Simulation summary

| compound | space group | system | functional | average electron effective mass [m_e] |
|---|---|---|---|---|
| Lu2Hf2O7 | C2/m | - | LAK | 0.45 |
| Sr₂Sc₂O₅ | P4/mmm, No. 123 | -1% axial strain in the [100] direction | r²SCAN | 0.75 |
| KCu2VCl8 | P-1 | - | r2SCAN+rVV10 | 6.40 |
| ordered In₀.₃₇₅Ga₀.₆₂₅Se₀.₆₂₅S₀.₃₇₅ | P3m1, No. 156 | under 2 GPa pressure | rev-vdW-DF2 | 0.10 |
| CeH2Cl | P-3m1 | - | r2SCAN+rVV10 | 10.00 |
| CaSb₂F₁₂ | C2, No. 5 | two-dimensional structure, layer number N = 1 | r2SCAN+D4 | 0.97 |
| C₆H₁₁N₃ | C2/c, No. 15 | - | r2SCAN+rVV10 | 5.10 |
| Be₂Ge₂P₃Bi | C2, No. 5 | - | r²SCAN | 0.30 |